Calculated properties

When PtAg₃ (Pm-3m, no. 221) is calculated with DFT (r2SCAN), the electron-phonon coupling strength is 0.12, the proportion of the total e-ph coupling strength λ carried by the three lowest-lying branches is 34 %, the superconducting Tc is 0.00 K, the anisotropic Tc is 0.00 K, the electronic heat capacity coefficient renormalised by electron-phonon coupling is 3.4 mJ/(K² mol of formula units) and the density of states at the Fermi level for both spins is 0.32 per eV per atom.

We ran DFT (r2SCAN) on LuAgSn (P-62m, no. 189) and found that its electron-phonon coupling strength is 0.12, its proportion of the total e-ph coupling strength λ carried by the three lowest-lying branches is 21 %, its superconducting Tc is 0.00 K, its anisotropic Tc is 0.00 K, its electronic heat capacity coefficient renormalised by electron-phonon coupling is 0.99 mJ/(K² mol of formula units) and its density of states at the Fermi level for both spins is 0.12 per eV per atom.